DFT (r2SCAN) gives AgAu<sub>5</sub>Sn (space group C2/c, monoclinic) a field gradient Vzz (Ag) of 4.98 ×10²¹ V/m², a field gradient's asymmetry (Ag) of 0.34, a field gradient Vzz (Sn) of -12.5 ×10²¹ V/m² and a field gradient's asymmetry (Sn) of 0.17.
r2SCAN+U gives Li<sub>3</sub>Mn<sub>8</sub>O<sub>16</sub> (space group Pm, monoclinic) a largest atomic moment of 3.86 μB, a magnetisation of 0.96 T and a lead of parallel spins over the best other order of -4 meV per magnetic atom.
r2SCAN+SOC gives NASICON-type BaTi<sub>4</sub>(PO<sub>4</sub>)<sub>6</sub> a valence spin splitting of 0.00 meV, a valence spin splitting coefficient α of 0.00 eV Å, a conduction spin splitting of 0.00 meV and a conduction spin splitting coefficient α of 0.00 eV Å.
DFT (r2SCAN) gives Zr<sub>4</sub>Al<sub>3</sub> (space group P6/mmm, hexagonal) a superconducting temperature at other mu star (0.10) of 0.00 K and a superconducting temperature at other mu star (0.16) of 0.00 K.
r2SCAN+rVV10 gives the (10-11) surface plane of Ba<sub>3</sub>GdInS<sub>6</sub> (space group R-3c, rhombohedral) (top layer a half-occupied layer of In, then S) a filled surface states above valence top of 0.89 eV, an empty surface states below conduction bottom of 0.77 eV and a tensile surface stress averaged over directions of 0.3 N/m.
hybrid DFT (HSE06) predicts that Ba2Mg3H10 (space group C2/m) has a computed least direct gap of 4.48 eV.
DFT (r2SCAN) predicts that KNaZnP<sub>2</sub>O<sub>7</sub> (space group P2<sub>1</sub>/c, monoclinic) has a mean electron mass of 0.53 m_e.
r2SCAN with HSE06 band edges gives Cr at the Zn position in Zn<sub>3</sub>Mo<sub>2</sub>O<sub>9</sub> (space group P2<sub>1</sub>/m, monoclinic) (site 2a at 0 0 0) (remark: further charges may be stable) a unpaired electrons (charge +2) of 2, a unpaired electrons (charge +1) of 3 and a unpaired electrons (charge 0) of 4.
DFT (r2SCAN) gives Sc<sub>4</sub>PdZn<sub>3</sub> (space group Im-3m, cubic) an energy of formation of -0.54 eV/atom.
r2SCAN+SOC gives VNi<sub>14</sub>Cu (space group P4/mmm, tetragonal) an orbital moments (spins along c, V) of -0.012 μB, an orbital moments (spins along c, Cu) of -0.002 μB, an orbital moments (spins along a, V) of -0.010 μB and an orbital moments (spins along a, Cu) of 0.003 μB.
DFT (r2SCAN) gives W4Mo5Cr (space group P4/mmm) a mean interband ε2 from 800 to 2500 nm of 25.
WC gives PtAg<sub>3</sub> (space group Pm-3m, cubic) (remark: doubtful) a density of states within about 0.2 eV of the Fermi level of 0.293 states/eV per atom.
r2SCAN with HSE06 band edges gives a Mg vacancy in ordered Mg<sub>0.125</sub>Zn<sub>0.875</sub>Se (space group F-43m, cubic) (in the growth that favours it most) (remark: further charges may be stable) a formation energy with Fermi level at valence band top (charge +2) of 1.45 eV, a formation energy with Fermi level at valence band top (charge 0) of 2.21 eV, a formation energy with Fermi level at valence band top (charge -1) of 2.53 eV and a formation energy with Fermi level at valence band top (charge -2) of 3.62 eV.
r2SCAN+rVV10 predicts that Sc<sub>4</sub>BiSb<sub>2</sub>Te (space group P2/m, monoclinic) has an elastic constant (C11) of 124 GPa, an elastic constant (C12) of 37.1 GPa, an elastic constant (C13) of 49.8 GPa, an elastic constant (C22) of 124 GPa, an elastic constant (C23) of 50.6 GPa and an elastic constant (C33) of 110 GPa.
hybrid DFT (HSE06) predicts that RbCrF<sub>6</sub> (space group R-3, rhombohedral) (-3.6% biaxial strain in the (0001) plane) has a lowest optical phonon at the zone centre (negative if imaginary) of -249.4 cm⁻¹.
Boltzmann equation in r2SCAN gives Mg4CdS5 (space group I-4m2) a share of the lattice thermal conductivity that is tunnelling between modes at 300 K by the Boltzmann equation in r2SCAN of 1.12 %, a ratio of the best direction's lattice thermal conductivity to the worst's at 300 K by the Boltzmann equation in r2SCAN of 2.55, a lattice thermal conductivity in its worst direction at 300 K by the Boltzmann equation in r2SCAN of 5.96 W/(m K), a mean width of the phonons, as a share of their frequency, at 300 K by the Boltzmann equation in r2SCAN of 0.93 % and a mean lattice thermal conductivity in r2SCAN at 300 K of 12.1 W/(m K).
DFT (r2SCAN) gives La<sub>2</sub>RuAgGa (space group P2<sub>1</sub>/m, monoclinic) an interband ε2 (0.5 eV) of 80, an interband ε2 (0.75 eV) of 52, an interband ε2 (1 eV) of 38, an interband ε2 (1.25 eV) of 29, an interband ε2 (1.5 eV) of 25 and an interband ε2 (2 eV) of 21.
DFT (r2SCAN) predicts that AgAl<sub>6</sub> (space group R-3, rhombohedral) has an interband ε2 (0.5 eV) of 207, an interband ε2 (0.75 eV) of 138, an interband ε2 (1 eV) of 65, an interband ε2 (1.25 eV) of 40, an interband ε2 (1.5 eV) of 31 and an interband ε2 (2 eV) of 31.
DFT (r2SCAN) predicts that MgZrAgIn (space group Pmmm, orthorhombic) has an electrons per atom (filled shells, Zr 4d) of 3.3, a band centre from the Fermi level (filled shells, Zr 4d) of -1.43 eV, an electrons per atom (filled shells, Ag 4d) of 9.8, a band centre from the Fermi level (filled shells, Ag 4d) of -4.90 eV, an electrons per atom (filled shells, In 5s) of 1.3 and a band centre from the Fermi level (filled shells, In 5s) of -5.68 eV.
PET-OMat-S+D3(BJ) (machine-learned potential) gives SnSi3Bi4S4 (space group P1) an energy of formation of -0.21 eV/atom.
hybrid DFT (HSE06) predicts that Ge<sub>3</sub>SCl<sub>4</sub> (space group Cc, monoclinic) has a computed band gap of 3.58 eV.
hybrid DFT (HSE06) gives the Zn 2p3/2 core level of CsCeZnS<sub>3</sub> (space group Cmcm, orthorhombic) a binding energy from the valence band top of 1018.16 eV.
DFT (r2SCAN) gives NbV<sub>5</sub>Ga<sub>6</sub> (space group P2/m, monoclinic) a net moment of 0.00 μB/atom.
DFT (r2SCAN) gives BaNiRhCu (space group R3m, rhombohedral) a states at the Fermi level of 0.44 per eV per atom.